According to r2SCAN meta-GGA, Ru5TaZr2Si2 (space group P4/mbm) (remark: metallic, and in good metals electrons carry most of the heat) has a Pugh ratio (K/G) of 2.20, a longitudinal elastic wave velocity (v_l) of 6.16 km s⁻¹, a transverse speed of sound of 3.28 km s⁻¹, an average speed of sound of 3.66 km s⁻¹, a Θ_D of 438 K and a minimal lattice thermal conductivity (k_min) of 1.1 W m-1 K-1.

According to Meep, on r2SCAN, AuZr (space group Cmcm) has a wire grid polariser extinction ratio (ER) at 365 nm of 24.9 dB and a WGP transmittance T at λ = 365 nm of 65 %.

According to r2SCAN meta-GGA, Al2CuTa3C (space group Fd-3m) has a Fermi-level density of states of 0.33 per eV per atom.

At the r2SCAN meta-GGA level, LaSbO4 (space group P21/c) shows an α_e of 2.41, a binding energy of the electron polaron of 139 meV, a polaron mass for electrons of 0.88 m_0, a Frohlich coupling strength for holes of 4.69, a binding energy E_pol of a hole polaron of 279 meV and an effective LO phonon energy ħω_LO of 56 meV.

According to r2SCAN meta-GGA, Pd5CoFe2 (space group Pbam) has a magnetic moment per atom of 1.29 μB per atom.

According to r2SCAN meta-GGA, YNaP2O7 (space group P21) (at T = 300 K) has a percentage ratio of third-order to harmonic forces under classical thermal sampling of 13.

At the r2SCAN meta-GGA level, the 119Sn Mössbauer resonance in SnNi2Mg2 (space group Immm) shows an isomer shift at Sn nuclei (CaSnO3 or SnO2 standard) of 1.79 mm/s, a tin quadrupole splitting Δ of -2.23 mm/s, a Sn-site V_zz of 25.0 ×10²¹ V/m² and an asymmetry parameter η of the Sn EFG tensor of 0.68.

At the r2SCAN+rVV10 level, ZnAgNiSr (space group R3m) shows a mean atomic volume of 21.2 Å³ per atom.

At the r2SCAN meta-GGA level, NbTi4Ge3 (space group I4/mcm) shows a formation energy of -0.68 eV/atom.

At the r2SCAN with HSE06 band edges level, an As substitutional on P (As_{P}) in Sn2Ag3Si3P6 (space group I-43m) (growth conditions giving the lowest defect formation energy) shows an E_form (E_F at midgap) of -0.05 eV.

According to r2SCAN+rVV10, Al2LuYO6 (space group P-3m1) has a computed smallest direct gap of 4.560 eV.

At the r2SCAN meta-GGA level, CaAsP (space group C2) (at T = 300 K) shows a median MFP of heat-carrying phonons of 24 nm, a median speed of heat-carrying phonons of 2.8 km s⁻¹ and a median relaxation time of heat-carrying phonons of 7.6 ps.

At the HISS level, WZrTa2C2 (space group P3m1) shows a D(E) averaged from about 0.2 eV below to about 0.2 eV above E_F of 0.136 states/eV per atom.

According to r2SCAN+rVV10, C16H15FN2O4 (space group P-1) has a shortest H–N bond length of 1.01 Å, a shortest C–H bond length of 1.08 Å, a shortest C–N bond length of 1.16 Å, a shortest C–O bond length of 1.20 Å, a shortest C–F bond length of 1.35 Å and a nearest-neighbour C–C distance of 1.38 Å.

According to DFT (PBEsol), AlRu2Sc8 (space group Cm) has a D(E) averaged from about 0.4 eV below to about 0.4 eV above E_F of 0.874 states/eV per atom.

At the r2SCAN meta-GGA level, Zr2Sc3N4 (space group C2/m) shows a shear modulus μ of 126 GPa, an E-modulus of 307 GPa, a ν of 0.22, a ρ_calc of 5.27 g/cm^3, a bulk modulus (K) of 183 GPa and a universal anisotropy factor A_U of 0.12.

At the r2SCAN+D3(BJ)-ATM level, In7Ti (space group Fm-3m) shows a mean atomic volume of 23.1 Å³ per atom.

According to r2SCAN meta-GGA, NiSi0.5Ge0.5(010)/Si0.5Ge0.5(001) interface with Sb substituted for Ge or Si (sheet concentration of 1.62×10¹⁴ atoms/cm²) (remark: an idealized interface; this method failed its lab check) has a relative energy (Si site in bulk-like Si0.5Ge0.5 vs. main interface site) of 0.89 eV, a relative energy (Ge site in bulk-like Si0.5Ge0.5 vs. main interface site) of 0.86 eV, an energy for Si-site substitution in the seventh Si0.5Ge0.5 atomic plane with respect to the main interfacial site of 0.72 eV, an energy relative to the main interface site (Ge site, third atomic layer of Si0.5Ge0.5) of 0.30 eV, a relative energy (Ge site in the 2nd atomic layer of Si0.5Ge0.5 vs. main interface site) of 0.14 eV and a relative energy (Si site in the 2nd atomic layer of Si0.5Ge0.5 vs. main interface site) of 0.13 eV.

According to r2SCAN+rVV10, C22H13IO2 (space group P-1) has a shortest C–H bond length of 1.08 Å, a shortest C–O bond length of 1.21 Å, a nearest-neighbour C–C distance of 1.35 Å and a shortest C–I bond length of 2.07 Å.

At the r2SCAN+rVV10 level, C12H14CaN8 (space group P21/c) shows a carbon 2p occupation number per atom of 2.7, an occupied C 2p band centre relative to the VBM of -4.95 eV, a nitrogen 2p occupation number per atom of 3.7, an occupied N 2p band centre relative to the VBM of -4.24 eV, a hydrogen 1s occupation number per atom of 0.7 and an occupied H 1s band centre relative to the VBM of -6.91 eV.

At the PBEsol+DMFT level, RuAl4 (space group P-6m2) (on the lattice of AgAl4) shows a maximum long-time d-shell magnetic moment in the paramagnetic phase of 0.053 μ_B, a maximum equal-time d-shell moment of 1.440 μ_B and an effective mass enhancement of 1.070.

At the r2SCAN+rVV10 level, SnBa2O4 (space group Fddd) shows a computed smallest direct gap of 3.182 eV.

At the r2SCAN with HSE06 band edges level, an As interstitial (As_{i}) in wurtzite GaAs (space group P63mc) shows an E(+1/0) - E_VBM of 0.37 eV, a donor ionization energy (+1/0) of 0.97 eV, an acceptor ionization energy (0/-1) of 0.89 eV and an E_CBM - E(0/-1) of 0.45 eV.

At the r2SCAN meta-GGA level, ordered W0.75Mo0.25Fe2 (space group P3m1) shows a plasma frequency of 2.84 eV, a Fermi velocity v_F (rms) of 2.44 ×10⁵ m/s, an electrical resistivity times electron MFP of 15.8 ×10⁻¹⁶ Ω m², an ω_p,min of 2.82 eV, a largest principal plasma frequency of 2.85 eV and a resistivity–mean free path product along the best axis of 15.2 ×10⁻¹⁶ Ω m².

According to r2SCAN+rVV10, monolayer Bi2Se3 on As(0001) has an energy per unit area to separate the interface into unrelaxed slabs of 0.273 J/m², an interlayer distance of 3.259 Å, a WF of the contact of 4.251 eV and a VL shift on addition of the two-dimensional layer of 0.451 eV.

At the r2SCAN meta-GGA level, IrGa7In6Cu14O28(10-10) (space group P-3) shows a γ_surf of 0.79 J/m².

According to HSE06 hybrid DFT, Tl2Cs3Cl9(11-20) (space group R-3c) (terminated by 2 Cl over 2 Cs, from the bulk band edges) has a valence band maximum below the vacuum level of 7.25 eV.

According to r2SCAN meta-GGA, Zn3Fe4 (space group I4/mmm) has a formation energy of 0.04 eV/atom.

At the r2SCAN meta-GGA level, Sc4ZnGa (space group C2/m) shows a shortest Sc–Zn bond length of 2.89 Å and a shortest Sc–Ga bond length of 2.91 Å.

According to r2SCAN meta-GGA, Zr4Ag5 (space group I4/mmm) has a plasma frequency of 3.13 eV, a Fermi velocity v_F (rms) of 3.41 ×10⁵ m/s, an electrical resistivity times electron MFP of 18.7 ×10⁻¹⁶ Ω m², an ω_p,min of 2.96 eV, a largest principal plasma frequency of 3.22 eV and a resistivity–mean free path product along the best axis of 18.3 ×10⁻¹⁶ Ω m².

At the r2SCAN+rVV10 level, amorphous GeSeS (atomic ratio Ge:Se:S = 18:24:58) (remark: a learned potential made the glass; this method failed its lab check; its conductivities tend to be low) shows an Allen-Feldman thermal conductivity at 600 K of 0.146 W m-1 K-1.

According to r2SCAN+U ΔSCF, scaled to measurement, AlGa2BaLiN4 (space group P42/m) has an estimated lowest 4f→5d absorption energy of Ce³⁺ of 2.15 eV.